Calculated properties

zinc-blende AlAs, +4.5% uniaxial strain along [001] by LDA => minimum optical phonon frequency ω_min at the Γ point (imaginary modes negative) 352.4 cm-1
Bi2ThO3S2 (P4/nmm) by r2SCAN+rVV10 => E_form -2.07 eV atom⁻¹
CTaTi (R3m) by MACE-MPA-0 (machine-learned potential) => cell volume per atom 13.5 Å³/atom
Be (P63/mmc), +2.4% uniaxial strain along [0001] by optB88-vdW => ρ_0λ along c 28.20 10⁻¹⁶ Ω m², uniaxial stress (tension positive) 8.437 GPa
Cs2O2 (Immm) by r2SCAN with independent particles and HSE06's gap => ion-clamped dielectric constant within the independent-particle approximation (IPA) 2.98, constringence 24.9, variation of the optical absorption onset with polarisation 0.62 eV, maximum theoretical power conversion efficiency (PCE) of a solar absorber layer 500 nm thick 1.5 %, optical absorption coefficient α at 589 nm 0.00 per μm
perovskite CaPdH3 (Pm-3m) by r²SCAN => ρ 4.90 g/cm³, decomposition energy (negative if stable) -35 meV/atom, cohesion energy 3.21 eV atom⁻¹, Fermi-level density of states 0.12 per eV per atom
β-RuP4 (P-1) by GGA-PBE => B_0 147 GPa
MgO8Ti2Zn3 (C2/m) by r²SCAN => E_form -2.57 eV atom⁻¹
Cl11CsNb4 (Pmma) by r2SCAN+rVV10 => ρ 3.98 g/cm³, decomposition energy (negative if stable) -14 meV/atom, cohesion energy 4.39 eV atom⁻¹
TiSi (Fm-3m) by r²SCAN => DOS near E_F (about ±0.2 eV) 0.242 states/eV per atom, ⟨v_F⟩ 3.708 10⁵ m/s, Drude ħω_p (rms average over x, y and z) 2.128 eV, bulk resistivity × MFP, directional mean 42.80 10⁻¹⁶ Ω m²
CaF8Sr3 (Pm-3m) by r²SCAN (remark: without LO-TO splitting) => ω_max(Γ) 370 cm-1
O8Pb2Th3 (I4/mmm) by HSE06 => calculated band gap 3.34 eV
SSeV (P3m1), nanosheet, 2 layers by PBE+D3(BJ) => cleaving energy 0.67 J m-2
AsCaKO3 (P213) by a learned potential, quasi-harmonic to first order, on a structure that the potential relaxed and DFT didn't => mean linear thermal expansivity at 300 K calculated with a machine-learned force field (MLFF) 21.7 ×10⁻⁶ K⁻¹, Grüneisen γ (300 K, ML potential) 1.40, thermal pressure coefficient at 300 K from a machine-learning potential 2.66 MPa/K, linear thermal expansion coefficient along the a axis at 300 K from a machine-learning potential 21.7 ×10⁻⁶ K⁻¹, linear thermal expansion coefficient along the b axis at 300 K from a machine-learned potential 21.7 ×10⁻⁶ K⁻¹, linear thermal expansion coefficient α_c at 300 K calculated with a machine learning interatomic potential 21.7 ×10⁻⁶ K⁻¹
GaInS2 (P-3m1), nanosheet, 2 layers by PBE+D3(BJ) => cleaving energy 0.29 J m-2
AlLa3MgS7 (P63) by r²SCAN => cell volume per atom 23.2 Å³/atom
CuGaS2 (R-3m) by MACE-MPA-0 (machine-learned potential) => minimum optical phonon frequency ω_min at the Γ point (imaginary modes negative) 74.31 cm-1
Ti2AlB (P63/mmc) by MACE-MPA-0 (machine-learned potential) => minimum optical phonon frequency ω_min at the Γ point (imaginary modes negative) 85.34 cm-1
BaHI (P4/nmm) by HSE06 => calculated smallest direct gap 3.66 eV
PbTe (Pm-3m) by r2SCAN+rVV10 => magnetic moment per atom 0.00 Bohr magnetons per atom
AsLiSbY (P4/nmm) by r²SCAN => magnetic moment per atom 0.00 Bohr magnetons per atom
Al3NP2 (P3m1), +0.8% biaxial strain in the (11-20) plane by GGA-PBEsol => minimum optical phonon frequency ω_min at the Γ point (imaginary modes negative) 88.74 cm-1
HfSeTe (P3m1), sheet, 3 layers by PBE+D3(BJ) => cleaving energy 0.48 J m-2
orthorhombic perovskite CoO3Y by PET-MAD corrected by r2SCAN+U, by classical dynamics at 300 K => linear thermal expansivity at 300 K by molecular dynamics using an interatomic potential corrected by density functional theory 8.8 ×10⁻⁶ K⁻¹